Calculations on AgScP2S6 (#163) with r2SCAN+rVV10 yield an effective mass of holes in the a–b plane of 3.2 m_e and a c-axis hole effective mass of 3.7 m_e.